DFT results

hexagonal LaPt$_{6}$B$_{2}$ in P6/mmm, no. 191
functional: r²SCAN
net magnetic moment: 0.00 μB/formula unit

monoclinic Ca$_{5}$Mn$_{4}$O$_{10}$ in C2/m, no. 12
functional: r2SCAN+U
net moment per formula unit: 0.00 μB

tetragonal CuNi$_{2}$Co in P4/mmm, no. 123
functional: r²SCAN
magnetic moment: 3.28 μB/formula unit

tetragonal Ba$_{23}$Sr$_{8}$LaO$_{32}$ in P4/mmm, no. 123
functional: r2SCAN0
magnetic moment: 0.00 μB per formula unit

tetragonal MgAs$_{2}$ in I4$_{1}$22, no. 98
functional: r2SCAN+rVV10
magnetic moment: 0.00 μB/formula unit

orthorhombic HfTi$_{2}$TaO$_{8}$ in Imm2, no. 44
functional: HSE
remark: another spin order may be lower
total spin moment per formula unit: 1.00 μB

cubic GdMg$_{2}$Ag in Fm$\bar{3}$m, no. 225
functional: r²SCAN
total magnetic moment: 0.00 μB per formula unit

hexagonal KPt$_{2}$Zn$_{3}$ in P6/mmm, no. 191
functional: r²SCAN
total magnetic moment per formula unit: 0.00 μB